First-principles data

Crystal & Symmetry & Functional & Remark & Total magnetic moment [μB/formula unit] \\
\hline
orthorhombic RbSm2Ag3Se5 & Cmcm, no. 63 & r²SCAN+rVV10 & 4f moments left out & 0.00 \\
triclinic CdCoP2O7 & P1, no. 1 & r²SCAN+U & - & 0.00 \\